Simulation summary

Task: estimate the r²SCAN+U result for La₃MnGa₅O₁₄ [P321].
Answer: bulk elastic modulus 145 GPa

Q: What does r2SCAN give for Rh₆Sn₄B [P6₃/mmc]?
A: The bulk elastic modulus is 163 GPa.

Q: What does r²SCAN+rVV10 give for C₁₁H₁₀ClNO₂S [P1̄]?
A: The bulk elastic modulus is 12 GPa.

Q: What does r2SCAN give for Hf6Ni7Ga16 [Fm-3m]?
A: The bulk elastic modulus is 144 GPa.

Q: What does r2SCAN give for NbAu₃ [P4/mmm]?
A: The bulk elastic modulus is 166 GPa.

Q: What does r²SCAN+rVV10 give for Nd₂Zr₃O₈Cl₂ [Pbcn]?
A: The bulk elastic modulus is 73 GPa.

Q: What does r²SCAN+U give for MnAuF₆ [C2/c]?
A: The bulk elastic modulus is 37 GPa.

Task: estimate the r²SCAN+rVV10 result for Ba₃SeF₃ [R3̄].
Answer: bulk elastic modulus 41 GPa